{"formula": "BaMgS2", "sg": "P4/nmm", "xc": "r²SCAN+rVV10", "main component Vzz of the EFG tensor at Ba [×10²¹ V/m²]": 0.95, "η of the EFG at Ba": 0.00, "magnitude of CQ(Ba) [MHz]": 5.43, "highest ν_NQR(Ba) [MHz]": 2.72, "main component Vzz of the EFG tensor at Mg [×10²¹ V/m²]": 0.029, "η of the EFG at Mg": 0.00}
{"formula": "orthorhombic Sr2BiSnSe5", "sg": "Cmc2_1", "xc": "r²SCAN+rVV10", "main component Vzz of the EFG tensor at Bi [×10²¹ V/m²]": 19.2, "η of the EFG at Bi": 0.78, "magnitude of CQ(Bi) [MHz]": 195, "highest ν_NQR(Bi) [MHz]": 30.9, "main component Vzz of the EFG tensor at Sn [×10²¹ V/m²]": -11.8, "η of the EFG at Sn": 0.91}
{"formula": "trigonal Rb3CaSn2Cl9", "sg": "P-3m1", "xc": "r²SCAN+rVV10", "main component Vzz of the EFG tensor at Ca [×10²¹ V/m²]": 0.088, "η of the EFG at Ca": 0.00, "magnitude of CQ(Ca) [MHz]": 0.087, "highest ν_NQR(Ca) [MHz]": 0.019, "main component Vzz of the EFG tensor at Sn [×10²¹ V/m²]": -0.114, "η of the EFG at Sn": 0.00}
{"formula": "monoclinic MgHfAu4", "sg": "C2/m", "xc": "DFT-r2SCAN", "main component Vzz of the EFG tensor at Mg [×10²¹ V/m²]": 0.38, "η of the EFG at Mg": 0.90, "magnitude of CQ(Mg) [MHz]": 1.85, "highest ν_NQR(Mg) [MHz]": 0.496, "main component Vzz of the EFG tensor at Hf [×10²¹ V/m²]": 6.76}